Computed values

formula, space group, theory, magnitude of the spin contribution to the platinum magnetic moment in the presence of SOC [μB], total spin moment (SOC included) [μB per formula unit]
K2LiPt2O6 (potassium lithium platinum oxide), C2/m, DFT (r2SCAN), 0.00, 0.00